Computed values

- CdZn3BiSb7 in P21, No. 4, temperature: 600, bands: hse06, carriers: electrons, doping: 19: phonons at Γ and the response to a field (r2SCAN+rVV10) low-frequency dielectric constant used as input to AMSET 14.4, effective POP energy 16 meV
- Cu2SiTe3 in Pnma, No. 62, temperature: 900, bands: hse06, carriers: holes, doping: 19: phonons at Γ and the response to a field (r2SCAN) low-frequency dielectric constant used as input to AMSET 14.2, effective POP energy 26 meV